Calculated properties

Within HSE06, a phosphorus-on-silicon substitution (PSi) in monoclinic Cu₂HgSiTe₂Se₂ (No. 5) is found to have a (+1/0) level relative to the valence band maximum of 0.84 eV and a (+1/0) level's depth below the conduction band minimum of 0.00 eV.

Antisite selenium on the aluminum sublattice (SeAl) in monoclinic Al₂Se₃ (No. 9) (4a (0, 0.07, 0)) was studied in r²SCAN with HSE06 band edges (remark: further charges may be stable), where its (0/−1) level relative to the valence band maximum equals 0.89 eV, its (0/−1) level's depth below the conduction band minimum equals 2.00 eV, its (−1/−3) level relative to the valence band maximum equals 1.89 eV and its (−1/−3) level's depth below the conduction band minimum equals 1.00 eV.

Within r²SCAN with HSE06 band edges, a palladium-on-zirconium substitution (PdZr) in tetragonal ZrO₂ (No. 137) is found to have a (0/−2) level relative to the valence band maximum of 2.76 eV, a (0/−2) level's depth below the conduction band minimum of 2.95 eV, a (−2/−3) level relative to the valence band maximum of 3.90 eV, a (−2/−3) level's depth below the conduction band minimum of 1.80 eV, a (−3/−4) level relative to the valence band maximum of 4.26 eV and a (−3/−4) level's depth below the conduction band minimum of 1.45 eV.

A chlorine-on-selenium substitution (ClSe) in hexagonal Te₂Se (No. 186) was studied in HSE06, where its (+1/0) level relative to the valence band maximum equals 0.80 eV and its (+1/0) level's depth below the conduction band minimum equals 0.00 eV.

An aluminum-on-magnesium substitution (AlMg) in orthorhombic YMgInS₄ (No. 74) was studied in HSE06 (remark: further charges may be stable), where its (+1/0) level relative to the valence band maximum equals 1.70 eV and its (+1/0) level's depth below the conduction band minimum equals 0.02 eV.

A lithium-on-magnesium substitution (LiMg) in trigonal CaMg₂As₂ (No. 164) was studied in HSE06, where its (0/−1) level relative to the valence band maximum equals 0.03 eV and its (0/−1) level's depth below the conduction band minimum equals 1.88 eV.

An aluminum-on-zinc substitution (AlZn) in tetragonal ZnSiSb₂ (No. 122) was studied in HSE06, where its (+1/0) level relative to the valence band maximum equals 1.16 eV and its (+1/0) level's depth below the conduction band minimum equals 0.01 eV.

Antisite zinc on the silver sublattice (ZnAg) in triclinic AgZn₃GaS₅ (No. 1) (1a (0, 0, 0)) was studied in r²SCAN with HSE06 band edges, where its (+1/0) level relative to the valence band maximum equals 2.82 eV and its (+1/0) level's depth below the conduction band minimum equals 0.04 eV.